DFT results

Compound	Symmetry	System	Functional	Remark	Result
CsKZrS<sub>3</sub>	No. 15	Va<sub>Zr</sub> defect, under the most favorable growth conditions for the defect	r2SCAN+rVV10 with HSE06 band edges	further charges may be stable	charge-state +4 formation energy (E<sub>F</sub> at the VB maximum) 0.15 eV; charge-state +3 formation energy (E<sub>F</sub> at the VB maximum) -0.30 eV; charge-state +2 formation energy (E<sub>F</sub> at the VB maximum) -0.65 eV; charge-state +1 formation energy (E<sub>F</sub> at the VB maximum) 0.81 eV; charge-state 0 formation energy (E<sub>F</sub> at the VB maximum) 1.53 eV; charge-state -1 formation energy (E<sub>F</sub> at the VB maximum) 3.82 eV
K<sub>2</sub>LiInAs<sub>2</sub>	No. 64	Li<sub>In</sub> defect, under the most favorable growth conditions for the defect	r2SCAN+rVV10 with HSE06 band edges	further charges may be stable	charge-state -1 formation energy (E<sub>F</sub> at the VB maximum) 1.23 eV; charge-state -2 formation energy (E<sub>F</sub> at the VB maximum) 1.76 eV
Ca<sub>2</sub>TiSnSi<sub>2</sub>O<sub>10</sub>	No. 2	P<sub>Si</sub> defect, under the most favorable growth conditions for the defect	r2SCAN with HSE06 band edges	further charges may be stable	charge-state +1 formation energy (E<sub>F</sub> at the VB maximum) -3.01 eV; charge-state 0 formation energy (E<sub>F</sub> at the VB maximum) 0.82 eV
β-NaFeO2-type ZnGeN<sub>2</sub>	-	H<sub>i</sub> defect, under the most favorable growth conditions for the defect	r2SCAN with HSE06 band edges	-	charge-state +1 formation energy (E<sub>F</sub> at the VB maximum) -0.39 eV; charge-state -1 formation energy (E<sub>F</sub> at the VB maximum) 5.62 eV